Computed values

formula  symmetry  functional  result
C7H6Cl2O3S  P-1  r2SCAN+rVV10  elastic modulus c45 3.2 GPa; elastic modulus c46 -1.3 GPa; elastic modulus c56 -0.4 GPa
ScNbB4  Immm, no. 71  r²SCAN  elastic modulus c44 258 GPa; elastic modulus c55 259 GPa; elastic modulus c66 276 GPa
Ca5Al2Ge2N8  Pbcn, no. 60  r²SCAN  elastic modulus c44 74.6 GPa; elastic modulus c55 63.1 GPa; elastic modulus c66 82.0 GPa
EuMgF4  Cmcm, no. 63  r²SCAN  elastic modulus c11 158 GPa; elastic modulus c12 16.0 GPa; elastic modulus c13 59.6 GPa; elastic modulus c22 69.2 GPa; elastic modulus c23 23.4 GPa; elastic modulus c33 131 GPa
MoRu2  C2/m, no. 12  r²SCAN  elastic modulus c44 134 GPa; elastic modulus c55 152 GPa; elastic modulus c66 129 GPa; elastic modulus c15 0.6 GPa; elastic modulus c25 23.8 GPa; elastic modulus c35 -3.9 GPa
AuO  C2/c, no. 15  r²SCAN  elastic modulus c46 -6.2 GPa
Ca4P2O  I4/mmm, no. 139  r²SCAN  elastic modulus c11 150 GPa; elastic modulus c12 21.5 GPa; elastic modulus c13 32.0 GPa; elastic modulus c33 131 GPa; elastic modulus c44 44.0 GPa; elastic modulus c66 42.7 GPa
Ca6Mg5Al2Si11O36  P1, no. 1  r²SCAN  elastic modulus c11 231 GPa; elastic modulus c12 63.7 GPa; elastic modulus c13 66.5 GPa; elastic modulus c22 220 GPa; elastic modulus c23 65.0 GPa; elastic modulus c33 282 GPa
Ca2MgAs2  Cmc2_1, no. 36  r2SCAN+rVV10 and r2SCAN  elastic modulus c44 30.0 GPa; elastic modulus c55 41.4 GPa; elastic modulus c66 39.8 GPa
Ti2NiSb  P2_1/m, no. 11  r²SCAN  elastic modulus c46 14.4 GPa
C3H2K2O5  P2_1/c, no. 14  r2SCAN+rVV10  elastic modulus c46 0.2 GPa
Ti4Sn2CO  P-3m1, no. 164  r²SCAN  elastic modulus c11 224 GPa; elastic modulus c12 106 GPa; elastic modulus c13 85.3 GPa; elastic modulus c33 261 GPa; elastic modulus c44 88.7 GPa; elastic modulus c14 6.7 GPa